First-principles data

[r²SCAN+rVV10] MnSe₅F (P1, triclinic) (remark: doubtful: it includes the strain energy of another functional's geometry): ΔE_f = -0.55 eV atom⁻¹
[r²SCAN] Ca₂TaTe₄ (Pbam, orthorhombic): ρ_calc = 5.91 g/cm^3, energy above the convex hull of competing phases = 189 meV/atom, cohesive energy = 4.12 eV atom⁻¹
[r²SCAN] Ca₁₀(O₂)(PO₄)₆ (P3̄, trigonal), at 300 kelvin: median mean free path (MFP) of heat-conducting phonons = 9.6 nm, median heat-carrier speed = 3.3 km/s, median relaxation time of heat-carrying phonons = 2.3 ps
[HSE] Cu2NiGeO4 (Fmm2): maximum absolute local magnetic moment on Ni (atomic-sphere integration) = 1.63 μ_B
[r²SCAN + spin-orbit coupling] Ca₅Ga₆O₁₄ (Cmc2₁, orthorhombic), mobile electrons: thermoelectric power at 300 K and a carrier density of 1e+18 cm⁻³ = -374 μV/K, thermoelectric power at 300 K and a carrier density of 1e+19 cm⁻³ = -186 μV/K, thermoelectric power at 300 K and a carrier density of 1e+20 cm⁻³ = -55 μV/K
[SG4] SnGe₃S₂Se₂ (R3m, rhombohedral), -0.5% isotropic strain within the (0001) plane: energy relative to the unstrained structure = 0.394 meV/atom, mean in-plane normal stress in the tension-positive convention = -0.521 GPa
[EAM (force field)] Ni₄Al (I4/m, tetragonal): elastic tensor component C44 = 78.21 GPa, VRH Poisson's ratio = 0.318, polycrystalline longitudinal elastic wave velocity v_l = 5.217 km/s, isotropic aggregate V_S = 2.693 km/s, Debye temperature Θ_D from the average sound velocity = 394.4 K
[r²SCAN + spin-orbit coupling] AgInHfS4 (Imma), holes (remark: The undoped crystal's own electrons and holes change the coefficient by 10 μV/K or more up to 10¹⁸ per cm³ at 900 K, and the second set's often at heavier doping and lower temperature too. Those values hang on the gap, and on giving electrons and holes the same relaxation time. r2SCAN usually makes a gap too narrow. HSE06 gives these bands a gap of 1.55 eV): thermoelectric power at 300 K and a carrier density of 1e+18 cm⁻³ = 540 μV/K, thermoelectric power at 300 K and a carrier density of 1e+19 cm⁻³ = 350 μV/K, thermoelectric power at 300 K and a carrier density of 1e+20 cm⁻³ = 206 μV/K, thermoelectric power at 300 K and a carrier density of 1e+21 cm⁻³ = 98 μV/K
[r²SCAN + spin-orbit coupling] Ti₃MnPd₁₂ (P4/mmm, tetragonal): spin magnetization = 0.22 T
[r²SCAN+rVV10 with HSE06 band edges] orthorhombic MgGeN₂ (010)/cubic MgAl₂O₄ (111) interface: band offset VBM(MgGeN₂) − VBM(MgAl₂O₄) = 1.44 eV, band offset CBM(MgGeN₂) − CBM(MgAl₂O₄) = -1.66 eV
[r²SCAN] Ni₂Pt₈Cu (C2/m, monoclinic): Ni 3d partial density of states at the Fermi level per eV per Ni atom = 0.87, Pt 5d partial density of states at the Fermi level per eV per Pt atom = 0.83, Cu 3d partial density of states at the Fermi level per eV per Cu atom = 0.26
[r²SCAN] La₄Mg₃ (I4/mmm, tetragonal): σ_abs/V for a small spherical nanoparticle in water at λ = 400–700 nm = 18 μm²/μm³, σ_abs/V for a small spherical nanoparticle in water at λ = 700–1350 nm = 3.8 μm²/μm³